{"formula": "BaSF", "sg": "C2/m", "xc": "PET-MAD-S 1.6 (machine-learned potential)", "cell volume [Å³]": 273.0, "number of formula units Z": 4}
{"formula": "Hg2Cd4S3Se3", "sg": "P3m1", "xc": "DFT (PBEsol)", "unit-cell volume [Å³]": 320.7, "number of formula units Z": 1}
{"formula": "TlFe2Sc6", "sg": "#71", "xc": "DFT (r2SCAN)", "conventional cell volume [Å³]": 757.1, "number of formula units Z": 4, "volume per atom [Å³]": 21.03}
{"formula": "o-HfO2", "sg": "#29", "xc": "MACE-MPA-0+D3(BJ) (machine-learned potential)", "unit cell volume (12 atoms) [Å³]": 132.8}
{"formula": "AuRbH2", "sg": "#194", "xc": "DFT (r2SCAN)", "cell volume (Z = 2) [Å³]": 199.0, "volume per atom [Å³]": 24.88}
{"formula": "GeSi5", "sg": "#44", "xc": "PET-OMAD-S (machine-learned potential)", "cell volume [Å³]": 244.9, "number of formula units Z": 2}
{"formula": "BaGeSi3O9", "sg": "#188", "xc": "DFT (r2SCAN)", "unit-cell volume [Å³]": 361.5, "number of formula units Z": 2, "volume per atom [Å³]": 12.91}
{"formula": "Np2CuLiO2Te2", "sg": "#115", "xc": "DFT (r2SCAN)", "unit cell volume [Å³]": 158.9, "number of formula units Z": 1}
{"formula": "BeCd5SSe5", "sg": "#156", "xc": "DFT (r2SCAN)", "unit cell volume (12 atoms) [Å³]": 318.0}
{"formula": "CuSrS2O6", "sg": "#4", "xc": "DFT (r2SCAN)", "unit-cell volume [Å³]": 1090, "number of atoms in the cell": 80}
{"formula": "ordered ZnSn0.5Ge0.5O3", "sg": "#146", "xc": "rigid-ion Morse (force field)", "unit cell volume (hexagonal axes, 30 atoms) [Å³]": 306.4}
{"formula": "Ti4CrMoN6", "sg": "C2/m", "xc": "DFT (PBEsol)", "cell volume V (Z = 2) [Å³]": 221.7}